## monoclinic AgAcCaTe3 (P21/m), Mg replacing Ac, growth conditions most conducive to defect formation
r2SCAN+rVV10 with HSE06 band edges results
E_form at the VBM (q = 0): 1.68 eV
E_form at the VBM (q = -1): 1.72 eV

## (110) tetragonal InMgBa4 surface (P4/mmm), 9.0 Å thick film
HSE06 results
WF: 2.6 eV

## monoclinic IGZO (InGaZnO4) (P2/m), W–Sn complex (W_In–Sn_In), ordered alloy
HSE06 results
binding energy for (Sn_In-W_In)^3+ from Sn_In^1+ + W_In^2+ (positive means attraction): -0.69 eV
binding energy for (Sn_In-W_In)^2+ from Sn_In^1+ + W_In^1+ (positive means attraction): -0.37 eV

## hexagonal NbMg2B6 (P6/mmm)
r2SCAN results
electron occupation of the 4d subshell per niobium atom: 4.1
barycentre of the filled part of the Nb 4d band referenced to the Fermi energy: -3.61 eV
electron occupation of the 2p subshell per boron atom: 2.8
barycentre of the filled part of the B 2p band referenced to the Fermi energy: -4.45 eV

## hexagonal ScHBrCl (P-6m2)
r2SCAN+rVV10 results
effective mass of electrons: 4.50 m0

## orthorhombic Ni4Zr2HfGe4 (Immm)
r2SCAN results
5d-projected local density of states at the Fermi level per eV per hafnium atom: 0.28
4d-projected local density of states at the Fermi level per eV per zirconium atom: 0.35
3d-projected local density of states at the Fermi level per eV per nickel atom: 0.42
4s-projected local density of states at the Fermi level per eV per germanium atom: 0.014
4p-projected local density of states at the Fermi level per eV per germanium atom: 0.16

## triclinic FeLa2MgSeS5 (P1)
PBEsol results
cell volume per atom: 20 Å^3/atom

## C17H13N3O2S (P-1)
r2SCAN+rVV10 results
hull distance: 221 meV atom⁻¹
cohesive energy per atom: 5.22 eV atom⁻¹
density ρ: 1.53 g cm⁻³